Computed values

1. BaAg₂SiSe₄ in I222, mobile holes (h⁺): HSE06 + spin-orbit coupling 300 K Seebeck coefficient when doped to 1e+18 carriers per cubic centimeter 362 uV/K, 300 K Seebeck coefficient when doped to 1e+19 carriers per cubic centimeter 176 uV/K, 300 K Seebeck coefficient when doped to 1e+20 carriers per cubic centimeter 51 uV/K
2. hexagonal Li3P in P63/mmc, electrons: r²SCAN + spin-orbit coupling 300 K Seebeck coefficient when doped to 1e+18 carriers per cubic centimeter -405 uV/K, 300 K Seebeck coefficient when doped to 1e+19 carriers per cubic centimeter -214 uV/K, 300 K Seebeck coefficient when doped to 1e+20 carriers per cubic centimeter -69 uV/K
3. KMgBO₃ in P2₁3, electron carriers: HSE06 + spin-orbit coupling 300 K Seebeck coefficient when doped to 1e+18 carriers per cubic centimeter -412 uV/K, 300 K Seebeck coefficient when doped to 1e+19 carriers per cubic centimeter -221 uV/K, 300 K Seebeck coefficient when doped to 1e+20 carriers per cubic centimeter -73 uV/K
4. InTiSbO₆ in P3̄1c, mobile holes (h⁺): HSE06 + spin-orbit coupling 300 K Seebeck coefficient when doped to 1e+18 carriers per cubic centimeter 784 uV/K, 300 K Seebeck coefficient when doped to 1e+19 carriers per cubic centimeter 585 uV/K, 300 K Seebeck coefficient when doped to 1e+20 carriers per cubic centimeter 388 uV/K, 300 K Seebeck coefficient when doped to 1e+21 carriers per cubic centimeter 200 uV/K
5. CrB-type VB in Cmcm, electron carriers: HSE06 + spin-orbit coupling 300 K Seebeck coefficient when doped to 1e+18 carriers per cubic centimeter -18 uV/K, 300 K Seebeck coefficient when doped to 1e+19 carriers per cubic centimeter -18 uV/K, 300 K Seebeck coefficient when doped to 1e+20 carriers per cubic centimeter -18 uV/K, 300 K Seebeck coefficient when doped to 1e+21 carriers per cubic centimeter -15 uV/K
6. Ag2SiS3 in Cc, electrons: HSE06 + spin-orbit coupling 300 K Seebeck coefficient when doped to 1e+18 carriers per cubic centimeter -310 uV/K, 300 K Seebeck coefficient when doped to 1e+19 carriers per cubic centimeter -134 uV/K, 300 K Seebeck coefficient when doped to 1e+20 carriers per cubic centimeter -35 uV/K
7. RhSi₃P₃ in P2₁, electron carriers: HSE06 + spin-orbit coupling 300 K Seebeck coefficient when doped to 1e+18 carriers per cubic centimeter -562 uV/K, 300 K Seebeck coefficient when doped to 1e+19 carriers per cubic centimeter -366 uV/K, 300 K Seebeck coefficient when doped to 1e+20 carriers per cubic centimeter -184 uV/K, 300 K Seebeck coefficient when doped to 1e+21 carriers per cubic centimeter -57 uV/K
8. Sr₄Zr₃O₁₀ in I4/mmm, electron carriers: HSE06 + spin-orbit coupling 300 K Seebeck coefficient when doped to 1e+18 carriers per cubic centimeter -467 uV/K, 300 K Seebeck coefficient when doped to 1e+19 carriers per cubic centimeter -271 uV/K, 300 K Seebeck coefficient when doped to 1e+20 carriers per cubic centimeter -104 uV/K, 300 K Seebeck coefficient when doped to 1e+21 carriers per cubic centimeter -33 uV/K